r2SCAN+rVV10 gives C₁₆H₁₅F₃N₂S (P1̄) an electron DOS mass m_de of 8.6 m₀, an effective density of states for electrons at room temperature of 6.4e+20 cm⁻³, an energy separation to the next conduction band of 0.02 eV, an effective hole mass of 7.7 m₀, a DOS effective mass m*_DOS (holes) of 6.5 m₀ and an effective density of states for holes at room temperature of 4.2e+20 cm⁻³. r2SCAN predicts that silver chromium diselenide (P3̄m1) has an electron DOS mass m_de of 0.68 m₀, an effective density of states for electrons at room temperature of 1.4e+19 cm⁻³, an energy separation to the next conduction band of the same spin of 1.20 eV, an opposite-spin CB edge relative to the overall CB minimum of 1.04 eV, an effective hole mass of 0.72 m₀ and a DOS effective mass m*_DOS (holes) of 1.4 m₀. r2SCAN predicts that CmZnPO (R-3m) has an electron DOS mass m_de of 0.64 m₀, an effective density of states for electrons at room temperature of 1.3e+19 cm⁻³, an energy separation to the next conduction band of the same spin of 0.29 eV, an effective hole mass of 0.60 m₀, a DOS effective mass m*_DOS (holes) of 1.3 m₀ and an effective density of states for holes at room temperature of 3.9e+19 cm⁻³. r2SCAN gives inverse spinel magnesium gallate (Imma) an electron DOS mass m_de of 0.29 m₀, an effective density of states for electrons at room temperature of 3.8e+18 cm⁻³, an energy separation to the next conduction band of 2.60 eV, an effective hole mass of 1.8 m₀, a DOS effective mass m*_DOS (holes) of 4.8 m₀ and an effective density of states for holes at room temperature of 2.6e+20 cm⁻³. r2SCAN+rVV10 gives K2NaCaBr5 (Cmc21) an electron DOS mass m_de of 0.39 m₀, an effective density of states for electrons at room temperature of 6.1e+18 cm⁻³, an energy separation to the next conduction band of 0.20 eV, an effective hole mass of 9.3 m₀, a DOS effective mass m*_DOS (holes) of 9.3 m₀ and an effective density of states for holes at room temperature of 7.2e+20 cm⁻³. r2SCAN gives CuCrTiS4 (P2) an electron DOS mass m_de of 4.0 m₀, an effective density of states for electrons at room temperature of 2e+20 cm⁻³, an energy separation to the next conduction band of the same spin of 0.00 eV, an effective hole mass of 0.75 m₀, a DOS effective mass m*_DOS (holes) of 1.1 m₀ and an effective density of states for holes at room temperature of 3.1e+19 cm⁻³. r2SCAN gives NaIO₂F₂ (Cmcm) an electron DOS mass m_de of 6.4 m₀, an effective density of states for electrons at room temperature of 4e+20 cm⁻³, an energy separation to the next conduction band of 0.18 eV, an effective hole mass of 2.9 m₀, a DOS effective mass m*_DOS (holes) of 15 m₀ and an effective density of states for holes at room temperature of 1.5e+21 cm⁻³. r2SCAN+rVV10 predicts that C₉H₁₄Cl₄ (P1̄) has an electron DOS mass m_de of 4.2 m₀, an effective density of states for electrons at room temperature of 2.2e+20 cm⁻³, an energy separation to the next conduction band of 0.03 eV, an effective hole mass of 22 m₀, a DOS effective mass m*_DOS (holes) of 13 m₀ and an effective density of states for holes at room temperature of 1.2e+21 cm⁻³. r2SCAN predicts that HfAgF₆ (Fm3̄m) has an electron DOS mass m_de of 1.1 m₀, an effective density of states for electrons at room temperature of 2.9e+19 cm⁻³, an effective hole mass of 1.3 m₀, a DOS effective mass m*_DOS (holes) of 4.2 m₀, an effective density of states for holes at room temperature of 2.1e+20 cm⁻³ and a splitting between the top valence band and the next same-spin band of 1.18 eV. r2SCAN predicts that Ga₂Li₂GeS₆ (Fdd2) has an electron DOS mass m_de of 2.5 m₀, an effective density of states for electrons at room temperature of 9.7e+19 cm⁻³, an energy separation to the next conduction band of 0.14 eV, an effective hole mass of 1.5 m₀, a DOS effective mass m*_DOS (holes) of 1.4 m₀ and an effective density of states for holes at room temperature of 4.2e+19 cm⁻³. r2SCAN predicts that PuLi₂O₄ (Pnma) has an electron DOS mass m_de of 4.9 m₀, an effective density of states for electrons at room temperature of 2.7e+20 cm⁻³, an energy separation to the next conduction band of the same spin of 0.00 eV, an opposite-spin CB edge relative to the overall CB minimum of 0.96 eV, an effective hole mass of 3.8 m₀ and a DOS effective mass m*_DOS (holes) of 4.2 m₀. r2SCAN gives SmLi₂SbS₄ (P2/m) an electron DOS mass m_de of 1.2 m₀, an effective density of states for electrons at room temperature of 3.4e+19 cm⁻³, an energy separation to the next conduction band of 0.08 eV, an effective hole mass of 0.37 m₀, a DOS effective mass m*_DOS (holes) of 0.46 m₀ and an effective density of states for holes at room temperature of 8e+18 cm⁻³. r2SCAN gives SrZrO3 (Pnma) an electron DOS mass m_de of 0.88 m₀, an effective density of states for electrons at room temperature of 2.1e+19 cm⁻³, an energy separation to the next conduction band of 0.03 eV, an effective hole mass of 4.2 m₀, a DOS effective mass m*_DOS (holes) of 13 m₀ and an effective density of states for holes at room temperature of 1.2e+21 cm⁻³. r2SCAN predicts that LaBaF₅ (P4/mmm) has an electron DOS mass m_de of 21 m₀, an effective density of states for electrons at room temperature of 2.4e+21 cm⁻³, an energy separation to the next conduction band of 0.08 eV, an effective hole mass of 11 m₀, a DOS effective mass m*_DOS (holes) of 10 m₀ and an effective density of states for holes at room temperature of 8.5e+20 cm⁻³. r2SCAN gives Sn₂SrRa₃O₆ (P3̄m1) an electron DOS mass m_de of 1.2 m₀, an effective density of states for electrons at room temperature of 3.1e+19 cm⁻³, an energy separation to the next conduction band of 1.85 eV, an effective hole mass of 1.1 m₀, a DOS effective mass m*_DOS (holes) of 1.2 m₀ and an effective density of states for holes at room temperature of 3.4e+19 cm⁻³. r2SCAN+rVV10 predicts that PaTlNaCl₆ (P3̄1c) has an electron DOS mass m_de of 18 m₀, an effective density of states for electrons at room temperature of 1.9e+21 cm⁻³, an energy separation to the next conduction band of the same spin of 0.00 eV, an opposite-spin CB edge relative to the overall CB minimum of 0.35 eV, a DOS effective mass m*_DOS (holes) of 22 m₀ and an effective density of states for holes at room temperature of 2.6e+21 cm⁻³.